Within r2SCAN, Zr4NbPd3 (space group P4/mmm) is found to have a net spin moment of 0.00 μB per atom.
Within r2SCAN, Y6RhSe3S2 (space group C2/m) (remark: metallic, and in good metals electrons carry most of the heat) is found to have a K/G of 1.75, a compressional wave velocity of 5.00 km/s, a v_t of 2.85 km/s, a Debye sound velocity v_D of 3.16 km/s, a θ_D of 331 K and a minimum lattice thermal conductivity κ_min of 0.73 W/m·K.
Zr3HfSe2Te6 (space group P2/m) was studied in v2-sregTM, where its computed band gap E_g equals 0.00 eV.
Within r2SCAN, RuO3 (space group P6322) is found to have a bulk modulus B_0 of 176 GPa.
Within r²SCAN+rVV10 with HSE06 band edges, NiAl (110) on top of BaZnO2 (01-12) (remark: this method failed a lab check: a barrier's change between two metals on one substrate) is found to have a φ_Bn of 0.85 eV and a φ_Bp of 3.13 eV.
Within r2SCAN, the (0001) surface of TmCd2 (space group P6/mmm) (2 Cd termination above Tm and, on the other side, Tm termination above 2 Cd) is found to have an avg. surface energy γ_s of 1.11 J m⁻² and an isotropic part of the mean tensile surface stress of 0.4 N/m.
Within r²SCAN + SOC, p-type conduction in LiErGe (space group P-62m) (remark: The undoped crystal's own electrons and holes change the coefficient by 10 μV/K or more up to 10²⁰ per cm³ at 300 K, up to 10²⁰ at 600 K and up to 10²¹ at 900 K, and the second set's often at heavier doping and lower temperature too. Those values, of which some even have their sign reversed, hang on the overlap, and on giving electrons and holes the same relaxation time. r2SCAN can close a real gap. In the DFT code and without spin-orbit coupling, HSE06 gives these bands no gap) is found to have a Seebeck coefficient (1e+18 cm⁻³ doping, 900 K) of -24 μV K⁻¹, a Seebeck coefficient (1e+19 cm⁻³ doping, 900 K) of -22 μV K⁻¹, a Seebeck coefficient (1e+20 cm⁻³ doping, 900 K) of 1 μV K⁻¹ and a Seebeck coefficient (1e+21 cm⁻³ doping, 900 K) of 83 μV K⁻¹.
Cu2MgSiSe3S (space group Pmn21) was studied in r2SCAN, where its formation energy per atom equals -0.69 eV atom⁻¹.
Within r2SCAN, Hf6MnPt2 (space group Amm2) is found to have a NN Hf–Mn separation of 2.53 Å and a NN Hf–Pt separation of 2.75 Å.
Ag6(PF6)F6 (space group R-3) was studied in r2SCAN (remark: without LO-TO splitting), where its top zone-centre optical mode equals 790 cm⁻¹.
NiAl (110) on InGaO3 (0001), lattice match 2 was studied in r²SCAN+rVV10 (remark: this method failed a lab check: work of separation), where its separation work equals 1.87 J m⁻².
Within r²SCAN + SOC, TiSe3 (space group P21/m) (remark: The undoped crystal's own electrons and holes change the coefficient by 10 μV/K or more up to 10¹⁹ per cm³ at 300 K, up to 10²⁰ at 600 K and up to 10²⁰ at 900 K, and the second set's often at heavier doping and lower temperature too. Those values, of which some even have their sign reversed, hang on the gap, and on giving electrons and holes the same relaxation time. r2SCAN usually makes a gap too narrow. HSE06 gives these bands a gap of 0.46 eV) is found to have a S (undoped, third-best conducting axis, 300 K) of -296 μV K⁻¹, a S (undoped, third-best conducting axis, 600 K) of -194 μV K⁻¹ and a S (undoped, third-best conducting axis, 900 K) of -145 μV K⁻¹.
The (21-31) surface of Cd2SiO4 (space group R-3) was studied in r2SCAN, where its specific surface energy equals 0.78 J m⁻².
YB3O6 (space group Ibam) was studied in r2SCAN, where its formation energy per atom equals -2.97 eV atom⁻¹.
BiBO3 (space group Pna21) was studied in r2SCAN, where its upper-bound estimate of the polarization reversal barrier E_b equals 1524 meV atom⁻¹, its upper limit on the intrinsic ferroelectric switching field E_sw equals 1339 MV/cm and its energy difference ΔE (non-polar reference minus polar structure) equals 322 meV atom⁻¹.
MgTiIrAl (space group F-43m) was studied in r2SCAN, where its single-axis rms displacement u_rms (Mg, 0 K) equals 0.053 Å, its single-axis rms displacement u_rms (Ti, 0 K) equals 0.039 Å, its single-axis rms displacement u_rms (Ir, 0 K) equals 0.029 Å and its single-axis rms displacement u_rms (Al, 0 K) equals 0.049 Å.
Within r2SCAN, Zr6CoSi2 (space group P-62m) is found to have a G of 54.7 GPa, a Young modulus of 144 GPa, a Poisson ratio of 0.31, a ρ_calc of 6.37 g/cm³, a K of 126 GPa and an elastic anisotropy index Aᵁ of 0.95.
Within r2SCAN, TaRhIr (space group P63/mmc) is found to have a mean atoms-in-molecules (AIM) charge on Ta of 1.66 e, a mean atoms-in-molecules (AIM) charge on Rh of -0.78 e and a mean atoms-in-molecules (AIM) charge on Ir of -0.88 e.
Within r²SCAN+rVV10, against HSE06's band edges, an In-for-Ge substitution (In(Ge)) in beta-GeS2 (space group P21/c) is found to have an acceptor transition level relative to the valence band maximum of 1.12 eV, a min(E_T − E_V, E_C − E_T) for the deepest defect level of 1.12 eV, a defect emission peak energy of 1.92 eV and a classical capture barrier height in the configuration coordinate diagram of 2.13 eV.
ZnTeO4 (space group Pnc2) was studied in r2SCAN, where its E_hull equals 23 meV atom⁻¹, its cohesive energy equals 3.75 eV atom⁻¹, its ρ_calc equals 6.44 g/cm³ and its formation energy with SOC equals -1.220 eV atom⁻¹.
Within r2SCAN, TlAc(PO4)2 (space group R-3) is found to have a computed minimum direct energy gap of 3.54 eV and a bandgap calculated with spin–orbit coupling (SOC) of 3.42 eV.
Within HSE06 + SOC, Ge5Se4S (space group C2/m) is found to have an intrinsic σ/τ at room temperature of 0.095 ×10¹⁸ per Ω m s, an intrinsic σ/τ at 600 K of 1.1 ×10¹⁸ per Ω m s and an intrinsic σ/τ at 900 K of 3.4 ×10¹⁸ per Ω m s.
Pd substituting for Ag in chalcopyrite AgGaS2 (space group I-42d) (25% Pd) was studied in r²SCAN+rVV10, where its total magnetic moment per cell equals 1 μB and its largest atomic spin magnetic moment equals 0.569 μB.
Within r²SCAN+D3(BJ), InBPAs (space group R3m) is found to have a near-Fermi-level density of states (DOS, window half-width ≈ 0.2 eV) of 0.237 states/eV per atom and a mean Fermi speed of 7.838 10⁵ m/s.